Computed values

r2SCAN+rVV10 predicts that amorphous Hf41Al39Si20 oxynitride with 45% N (remark: a learned potential made the glass) has a high-frequency relative permittivity (ε_∞) of 4.49 and an ε(0) of 15.9. r2SCAN+rVV10 predicts that amorphous Si84Ba16 oxide (remark: a learned potential made the glass) has a high-frequency relative permittivity (ε_∞) of 2.37 and an ε(0) of 5.97. r2SCAN+rVV10 predicts that amorphous Zr72Ta21Lu7 oxide (remark: a learned potential made the glass) has a high-frequency relative permittivity (ε_∞) of 4.57 and an ε(0) of 22.4. r2SCAN+rVV10 predicts that amorphous Sn51In41W8 oxide (remark: a learned potential made the glass) has a high-frequency relative permittivity (ε_∞) of 4.29 and an ε(0) of 16.3. r2SCAN+rVV10 gives amorphous Y50Zr50 oxide (remark: a learned potential made the glass) a high-frequency relative permittivity (ε_∞) of 4.30 and an ε(0) of 20.8. r2SCAN+rVV10 predicts that amorphous Ti65Zr35 oxide (remark: a learned potential made the glass) has a high-frequency relative permittivity (ε_∞) of 5.35 and an ε(0) of 29.9. r2SCAN+rVV10 gives a-SnO₂-Ga₂O₃-ZrO₂ (molar ratio 81.6:11.7:6.7) (remark: a learned potential made the glass) a high-frequency relative permittivity (ε_∞) of 4.27 and an ε(0) of 15.8. r2SCAN+rVV10 gives a-SnO₂-In₂O₃-WO₃-ZnO (molar ratio 74.7:9.9:8.8:6.6) (remark: a learned potential made the glass) a high-frequency relative permittivity (ε_∞) of 4.34 and an ε(0) of 16.4. r2SCAN+rVV10 predicts that a-Si₀.₆₂Al₀.₃₈O₀.₅₃N₀.₈₆ (remark: a learned potential made the glass) has a high-frequency relative permittivity (ε_∞) of 3.55 and an ε(0) of 8.22. r2SCAN+rVV10 predicts that amorphous As19S73Te8 (remark: a learned potential made the glass) has a high-frequency relative permittivity (ε_∞) of 6.36 and an ε(0) of 8.93. r2SCAN+rVV10 predicts that a-Hf₀.₈₉La₀.₁₁O₁.₈N₀.₀₉ (remark: a learned potential made the glass) has a high-frequency relative permittivity (ε_∞) of 4.52 and an ε(0) of 21.3. r2SCAN+rVV10 gives a-HfO₂-TiO₂-Ta₂O₅ (molar ratio 48.6:35.8:15.6) (remark: a learned potential made the glass) a high-frequency relative permittivity (ε_∞) of 4.76 and an ε(0) of 21.8.